Simulation summary

r2SCAN + spin-orbit coupling run on BaGe2S5 (space group Fd-3m, No. 227), n-type conduction finished: highest power factor over relaxation time (300 K) = 11 ×10¹⁰ W/(m K² s), highest power factor over relaxation time (600 K) = 17 ×10¹⁰ W/(m K² s), highest power factor over relaxation time (900 K) = 24 ×10¹⁰ W/(m K² s)
r2SCAN+U run on CsUBr6 (cesium hexabromouranate(V)) (space group R-3m, No. 166) finished: calculated band gap = 1.82 eV
r2SCAN+U run on MnFe2(PO4)3 (space group C2/c) finished: shear modulus = 48.8 GPa, Young's modulus = 128 GPa, Poisson ratio = 0.32, density = 3.50 g/cm³, hydrostatic bulk modulus = 112 GPa, universal anisotropy index = 0.71
SCAN+rVV10 run on InTaHf2 (space group P4/mmm, No. 123) finished: density of states within about 0.2 eV of the Fermi level = 0.834 states/eV per atom, mean Fermi velocity = 4.032 10⁵ m/s
HSE06 + spin-orbit coupling run on NbScSr2O6 (space group P2_1/c, No. 14), positive charge carriers (holes) finished: highest power factor over relaxation time (300 K) = 32 ×10¹⁰ W/(m K² s), highest power factor over relaxation time (600 K) = 50 ×10¹⁰ W/(m K² s), highest power factor over relaxation time (900 K) = 57 ×10¹⁰ W/(m K² s)
r2SCAN+rVV10 run on Nd3KTe4 (space group R-3m, No. 166) finished: volume = 34.1 Å³/atom
PET-OMat-S (machine-learned potential) run on TiNbC (space group P-3m1), P-3m1 order with 25% unlike pairs finished: volume = 13.8 Å³/atom
r2SCAN+rVV10 shifted to the HSE06 gap run on Pu2ScBr6 (space group C2/m, No. 12) finished: calculated onset above band gap = 0.02 eV, onset of direct absorption at 10 per μm = 0.90 eV, efficiency of an ideal solar cell 0.5 μm thick by direct absorption = 27.9 %
HSE06 run on PbAl7Ga8As15S (space group Cm, No. 8) finished: density = 4.67 g/cm³, energy above competing phases = 59 meV/atom
r²SCAN run on Hf2V3Ir (space group R-3m) finished: field gradient's asymmetry (Hf) = 0.00, field gradient Vzz (V) = -1.68 ×10²¹ V/m², field gradient's asymmetry (V) = 0.82
r²SCAN run on Rh3Ca2Ge (space group R-3m, No. 166) finished: states at the Fermi level per eV per atom of its element (Ca 3d) = 0.14, states at the Fermi level per eV per atom of its element (Rh 4d) = 0.59, states at the Fermi level per eV per atom of its element (Ge 4s) = 0.036, states at the Fermi level per eV per atom of its element (Ge 4p) = 0.41
r2SCAN+rVV10 with HSE06 band edges run on ZnCdTe2 (space group Cm, No. 8), Mn atom occupying a Zn lattice site, site 2a at 0.49 0 0.49, in the growth that favours it most finished: formation energy with Fermi level at valence band top (charge -1) = 2.50 eV